DFT results

InAsS3 in Cmc2_1, vacant indium site (VIn), in the growth that favours it most / r2SCAN+rVV10 with HSE06 band edges (remark: further charges may be stable) / formation energy (EF = Eg/2): 0.04 eV
B1 magnesium sulfide, lithium interstitial (Li_i), in the growth that favours it most / r2SCAN with HSE06 band edges / formation energy (EF = Eg/2): 0.70 eV
NaGaO2 in Pna21, Mg on Na's site, in the growth that favours it most / r2SCAN with HSE06 band edges (remark: further charges may be stable) / formation energy (EF = Eg/2): -0.74 eV
LaBa2SbO6 in R-3, hydrogen interstitial (H_i), in the growth that favours it most / r2SCAN with HSE06 band edges / formation energy (EF = Eg/2): 1.28 eV
In4Bi2S9 in P-3c1, hydrogen interstitial (H_i), in the growth that favours it most / r2SCAN with HSE06 band edges / formation energy (EF = Eg/2): 0.86 eV
Y2OS2 in P21/c, N on O's site, in the growth that favours it most / r2SCAN with HSE06 band edges / formation energy (EF = Eg/2): 0.74 eV
Y3GaS6 in Cmc21, Mg on Ga's site, in the growth that favours it most / r2SCAN with HSE06 band edges / formation energy (EF = Eg/2): 0.32 eV
Cu2SiS3 in Cmc2_1, silicon-on-copper antisite defect (SiCu), in the growth that favours it most / r2SCAN with HSE06 band edges (remark: further charges may be stable) / formation energy (EF = Eg/2): 3.10 eV
titanite (calcium titanium silicate) in C2/c, vacant calcium site (VCa), in the growth that favours it most / r2SCAN with HSE06 band edges / formation energy (EF = Eg/2): 1.66 eV
beta-CdP2 in P43212, C on P's site, site 8b at 0.02 0.02 0.63, in the growth that favours it most / r2SCAN with HSE06 band edges / formation energy (EF = Eg/2): 2.14 eV
ZnMgSeS in P3m1, fluorine dopant on a selenium site (FSe), in the growth that favours it most / r2SCAN with HSE06 band edges (remark: further charges may be stable) / formation energy (EF = Eg/2): 0.22 eV
BiCa2SrN in P4/mmm, carbon dopant on a nitrogen site (CN), in the growth that favours it most / r2SCAN+rVV10 with HSE06 band edges / formation energy (EF = Eg/2): 1.44 eV
Ca2ZrTiSi2O10 in P-1, F on O's site, site 2i at 0.39 0.24 0.57, in the growth that favours it most / r2SCAN with HSE06 band edges (remark: further charges may be stable) / formation energy (EF = Eg/2): -0.23 eV
double perovskite Ba2MgWO6 in Fm-3m, Li on Mg's site, in the growth that favours it most / r2SCAN with HSE06 band edges / formation energy (EF = Eg/2): -0.54 eV
MgSr2TeO6 in C2/m, magnesium-on-tellurium antisite defect (MgTe), in the growth that favours it most / r2SCAN with HSE06 band edges (remark: further charges may be stable) / formation energy (EF = Eg/2): 3.87 eV
scandium carbodiimide in R-3c, zinc dopant on a scandium site (ZnSc), in equilibrium with the phases into which the crystal would decompose / r2SCAN with HSE06 band edges (remark: further charges may be stable) / formation energy (EF = Eg/2): 1.22 eV
MoTeO6 in R-3, F on O's site, in equilibrium with the phases into which the crystal would decompose / r2SCAN with HSE06 band edges / formation energy (EF = Eg/2): -0.72 eV
AlPS4 in P-42c, As on S's site, in the growth that favours it most / r2SCAN+rVV10 with HSE06 band edges / formation energy (EF = Eg/2): 1.90 eV
YGaS3 in Ama2, S vacancy, site 4b at 0.25 0.07 0.71, in the growth that favours it most / r2SCAN+rVV10 with HSE06 band edges / formation energy (EF = Eg/2): 1.69 eV
GeSi2As3 in C2/m, tin dopant on an arsenic site (SnAs), site 4i at 0.34 0 0.95, in the growth that favours it most / r2SCAN+rVV10 with HSE06 band edges / formation energy (EF = Eg/2): 0.79 eV
Ba3Ca2Si2N6 in C2/c, Ba vacancy, site 8f at 0.06 0.24 0.99, in the growth that favours it most / r2SCAN with HSE06 band edges (remark: further charges may be stable) / formation energy (EF = Eg/2): 2.42 eV
strontium hydroxide in Pnma, strontium self-interstitial (Sr_i), in the growth that favours it most / r2SCAN with HSE06 band edges (remark: further charges may be stable) / formation energy (EF = Eg/2): 1.41 eV
C16H15NO3S2 in P-1, vacant oxygen site (VO), site 2i at 0.31 0.59 0.28, in equilibrium with the phases into which the crystal would decompose / r2SCAN+rVV10 with HSE06 band edges / formation energy (EF = Eg/2): -0.02 eV
CdSe in P63mc, Cd on Se's site, site 2b at 1/3 2/3 0.44, in the growth that favours it most / r2SCAN+rVV10 with HSE06 band edges (remark: further charges may be stable) / formation energy (EF = Eg/2): 1.33 eV